| formula | symmetry | theory | absorption of a small sphere in water (400 to 700 nm) [μm²/μm³] | absorption of a small sphere in water (700 to 1350 nm) [μm²/μm³] |
|---|---|---|---|---|
| Ti2MnSi2 | P4/mbm | r2SCAN meta-GGA | 14 | 5.1 |
| MgZrRhGa | F-43m | r2SCAN meta-GGA | 14 | 5.4 |
| rock-salt yttrium monosulfide | - | r2SCAN meta-GGA | 70 | 1.9 |
| Sb1 Sn1 Sr1 | Cmcm, no. 63 | r2SCAN+rVV10 | 12 | 9.9 |